Simulation summary

formula  space group  method  result
MoGeSi  Fdd2, No. 43  PBEsol  unit cell volume (Z = 8) 337.5 Å³
Al2B2N3Sb  R3m  rev-vdW-DF2  unit cell volume (hexagonal axes, 24 atoms) 272.4 Å³; volume per atom 11.35 Å³